First-principles data

ordered Hf₀.₅Zr₀.₅Ag [#99] / r²SCAN / incompressibility: 121 GPa
Au2 Nb1(001) [#63], film thickness 7.2 Å / r2SCAN+SOC / density of states N(E) averaged over approximately E_F ± 0.2 eV: 0.657 states/eV per atom
SrSb2O4 [C2/m] / r2SCAN+rVV10 / specific isochoric heat capacity c_v at T = 298 K: 0.362 J/(g K)
Sn1 Zn3 [#2] / r²SCAN / V/N: 18.3 Å3/atom